compound	space group	method	remark	result	lab value
BiSnSe	P3m1	r2SCAN+rVV10	-	energy above hull 58 meV/atom; cohesive energy 3.17 eV/atom; density 7.47 g/cm³; formation energy with spin-orbit coupling -0.246 eV/atom	-
Zn2GaTaN4	Pmn21	r2SCAN	-	energy above hull 2 meV/atom; cohesive energy 4.79 eV/atom; density 7.43 g/cm³; formation energy with spin-orbit coupling -0.677 eV/atom	-
Er2Zn(SO4)2(TeO3)2	P-1	r2SCAN	4f levels left out	energy above hull 0.0 meV/atom; density 5.59 g/cm³; formation energy with spin-orbit coupling -2.083 eV/atom	-
Tc2MgO8	P-3m1, no. 164	r2SCAN+rVV10	-	energy above hull 0.0 meV/atom; cohesive energy 5.27 eV/atom; density 3.45 g/cm³	-
La3SI7	P3m1, no. 156	r2SCAN+rVV10	-	energy above hull 99 meV/atom; cohesive energy 4.15 eV/atom; density 4.54 g/cm³; formation energy with spin-orbit coupling -1.781 eV/atom	-
C17H18BrO2P	P-1, no. 2	r2SCAN+rVV10	-	energy above hull 186 meV/atom; cohesive energy 4.85 eV/atom; density 1.61 g/cm³	-
Sr2CmRuO6	P21/c	r2SCAN	-	energy above hull 0.0 meV/atom; cohesive energy 5.70 eV/atom; density 7.29 g/cm³; net moment 4 μB per formula unit; formation energy with spin-orbit coupling -2.628 eV/atom	-
YAg2CsBr6	R3, no. 146	r2SCAN+rVV10	-	energy above hull 56 meV/atom; cohesive energy 3.45 eV/atom; density 4.79 g/cm³	-
BiGd3O7	Cmcm, no. 63	r2SCAN	-	energy above hull 7 meV/atom; cohesive energy 6.02 eV/atom; density 8.35 g/cm³; formation energy with spin-orbit coupling -2.864 eV/atom	-
Nb3Mg5La7BaO24	P1, no. 1	r2SCAN	-	energy above hull 14 meV/atom; cohesive energy 6.52 eV/atom; density 6.17 g/cm³	-
Al2MoO4(TeO3)2	Pnma	r2SCAN	-	energy above hull 0.0 meV/atom; cohesive energy 5.16 eV/atom; density 4.87 g/cm³; formation energy with spin-orbit coupling -2.097 eV/atom	-
RhMgCsF6	Imma, no. 74	r2SCAN	-	energy above hull 0.0 meV/atom; cohesive energy 4.29 eV/atom; density 4.46 g/cm³	-
infinite-layer CuCaO2	-	r2SCAN	-	energy above hull 8 meV/atom; cohesive energy 4.92 eV/atom; density 4.84 g/cm³	-
VSnTlI6	P312, no. 149	r2SCAN+U+rVV10	-	energy above hull 50 meV/atom; density 5.21 g/cm³; formation energy with spin-orbit coupling -0.544 eV/atom	-
PuZnCsSe3	Cmcm, no. 63	r2SCAN+rVV10	-	energy above hull 0.0 meV/atom; cohesive energy 3.90 eV/atom; density 6.11 g/cm³; formation energy with spin-orbit coupling -1.504 eV/atom	-
Ag2ZnSiTe4	I-42m	r2SCAN+rVV10	-	energy above hull 34 meV/atom; cohesive energy 3.02 eV/atom; density 5.78 g/cm³; formation energy with spin-orbit coupling -0.155 eV/atom	-
K2NaInBr6	P21/c	r2SCAN+rVV10	-	energy above hull 0.0 meV/atom; cohesive energy 3.03 eV/atom; density 3.75 g/cm³	-
SrNa6Br8	Fm-3m, no. 225	r2SCAN+rVV10	-	energy above hull 24 meV/atom; cohesive energy 3.27 eV/atom; density 3.42 g/cm³	-
Ba2TiGe2O8 (barium titanium germanate)	P4bm, no. 100	r2SCAN	-	energy above hull 9 meV/atom; cohesive energy 5.71 eV/atom; density 4.80 g/cm³	density = 4.89 g/cm³ (fresnoite type, powder, X-ray)
PbGeP2O8	C2/m, no. 12	r2SCAN	-	energy above hull 5 meV/atom; cohesive energy 5.15 eV/atom; density 5.24 g/cm³; formation energy with spin-orbit coupling -2.104 eV/atom	-
AgZnSe2O8	C2/m, no. 12	r2SCAN	-	energy above hull 17 meV/atom; cohesive energy 3.43 eV/atom; density 4.79 g/cm³	-
OsNiNa2O6	P21/c, no. 14	r2SCAN+U	-	energy above hull 8 meV/atom; density 6.01 g/cm³; formation energy with spin-orbit coupling -1.438 eV/atom	-
Cd3K2Te4	Pnma, no. 62	r2SCAN+rVV10	-	energy above hull 0.0 meV/atom; cohesive energy 2.57 eV/atom; density 4.93 g/cm³; formation energy with spin-orbit coupling -0.798 eV/atom	Cd3K2Te4 (orthorhombic): density = 4.93 g/cm³ (193 K, calculated from X-ray cell)
CuPbCa2F8	P-1, no. 2	r2SCAN+U	-	energy above hull 64 meV/atom; density 4.93 g/cm³; formation energy with spin-orbit coupling -3.157 eV/atom	-
Hg2Co2O2(SO4)2·H2O	Pbcm	r2SCAN+U	-	energy above hull 0.0 meV/atom; density 5.63 g/cm³; formation energy with spin-orbit coupling -1.293 eV/atom	-
In2AuCuZr2	Pm, no. 6	r2SCAN	-	energy above hull 16 meV/atom; cohesive energy 4.38 eV/atom; density 8.75 g/cm³; formation energy with spin-orbit coupling -0.484 eV/atom	-
PtZnLa2O6	C2/m, no. 12	r2SCAN	-	energy above hull 12 meV/atom; cohesive energy 5.65 eV/atom; density 8.39 g/cm³; formation energy with spin-orbit coupling -2.456 eV/atom	-
W2NCl9	P21/c, no. 14	r2SCAN+rVV10	-	energy above hull 1 meV/atom; cohesive energy 3.85 eV/atom; density 3.93 g/cm³; formation energy with spin-orbit coupling -1.060 eV/atom	-
Co2HAsO6	P1, no. 1	r2SCAN+U	-	energy above hull 76 meV/atom; density 5.18 g/cm³	-
MnCs2Po2S6	P63/mcm, no. 193	r2SCAN+rVV10	-	energy above hull 0.0 meV/atom; cohesive energy 3.31 eV/atom; density 4.72 g/cm³; formation energy with spin-orbit coupling -0.650 eV/atom	-
HgK2SiS4	C2, no. 5	r2SCAN+rVV10	-	energy above hull 21 meV/atom; cohesive energy 3.49 eV/atom; density 3.59 g/cm³; formation energy with spin-orbit coupling -1.024 eV/atom	-
NpTl9Te6	I4/m, no. 87	r2SCAN+rVV10	-	energy above hull 0.0 meV/atom; cohesive energy 3.09 eV/atom; density 9.02 g/cm³; formation energy with spin-orbit coupling -0.450 eV/atom	-